DFT results

According to PET-OMat-S (machine-learned potential), hexagonal Pd<sub>2</sub>Ge in P-62m, no. 189 has a lowest optical phonon at the zone centre (negative if imaginary) of 62.48 cm⁻¹.

At the r2SCAN+rVV10 level, CaMg<sub>6</sub>Y<sub>2</sub> in P6/mmm, no. 191 shows a density of states within about 0.2 eV of the Fermi level of 0.849 states/eV per atom.

At the r2SCAN+rVV10 level, Ca<sub>4</sub>LaSe<sub>5</sub> in I4/mmm, no. 139 (remark: metallic, and in good metals electrons carry most of the heat) shows a bulk over shear modulus of 1.56, a longitudinal sound speed of 4.97 km/s, a transverse sound speed of 2.92 km/s, a mean sound speed of 3.24 km/s, a Debye temperature of 324 K and a minimum lattice thermal conductivity of 0.68 W/(m K).

At the hybrid DFT (HSE06) level, NiSnF6 in R-3 (remark: without LO-TO splitting) shows a highest zone-center phonon of 635 cm⁻¹.

According to r2SCAN + SOC, zinc dinitrate in R3, no. 146 has a r2SCAN gap with the coupling of 2.09 eV.

At the DFT (r2SCAN) level, Y<sub>2</sub>ZrCu<sub>4</sub>Si<sub>4</sub> in Immm, no. 71 shows a permittivity at 633 nm (ε1) of 9.2 and a permittivity at 633 nm (ε2) of 18.

According to DFT (r2SCAN), Ti2MoPt in Fm-3m has a reflectance (450 nm) of 65 %, a reflectance (550 nm) of 67 %, a reflectance (633 nm) of 58 % and a reflectance (650 nm) of 57 %.

According to r2SCAN+DMFT at 600 K, lead nickelate in Fd-3m, no. 227 (double counting: following, bands: r2scan, kelvin: 600) has a magnetic ions' share of the states at the poorer edge of the gap by DMFT, taken as 0 if there is no gap or a wide band sets it of 0.00 %.

According to r2SCAN+rVV10, a R-3m Sb<sub>2</sub>Te<sub>3</sub>(0001)/Fm-3m PbS(111) junction has a work of separation of 0.32 J/m² and a shortest distance across of 3.50 Å.

At the r2SCAN+rVV10 shifted to the HSE06 gap level, PbTcO<sub>4</sub>I in C2/m, no. 12 shows a calculated onset above band gap of 0.17 eV, an onset of direct absorption at 10 per μm of 2.74 eV, a direct absorption at 589 nm of 2.3 per μm and an efficiency of an ideal solar cell 0.5 μm thick by direct absorption of 19.7 %.

At the HSE06+D3 level, lithium trivanadate in P2<sub>1</sub>/m, no. 11 shows a formation energy of -2.3 eV per atom.

At the r2SCAN with HSE06 band edges level, crystalline Mo<sub>3</sub>Tl/a-ZrO<sub>2</sub>, with 2 interfacial O atoms per nm² (remark: a learned potential made the glass; doubtful) shows a hole barrier of 3.681 eV.

According to DFT (r2SCAN), Ca<sub>2</sub>Mg<sub>3</sub>Pt<sub>2</sub>Sn in Cm, no. 8 has an elastic constant (C11) of 83.9 GPa, an elastic constant (C12) of 42.9 GPa, an elastic constant (C13) of 35.7 GPa, an elastic constant (C22) of 81.8 GPa, an elastic constant (C23) of 61.6 GPa and an elastic constant (C33) of 90.6 GPa.

According to r2SCAN with HSE06 band edges, Sc vacancy in CaAgScS3 in P21/m (in the growth that favours it most) (remark: further charges may be stable) has a formation energy with Fermi level at valence band top (charge -3) of 1.83 eV.

According to DFT (r2SCAN), Ba2Au6GeSb in C2/m has a reflectance (450 nm) of 52 %, a reflectance (550 nm) of 57 %, a reflectance (633 nm) of 61 % and a reflectance (650 nm) of 62 %.

At the DFT (r2SCAN) level, NbMnFeGe in F-43m, no. 216 shows a mean Bader basin volume (Nb) of 14.2 Å³, a mean Bader basin volume (Mn) of 12.0 Å³, a mean Bader basin volume (Fe) of 12.3 Å³ and a mean Bader basin volume (Ge) of 16.1 Å³.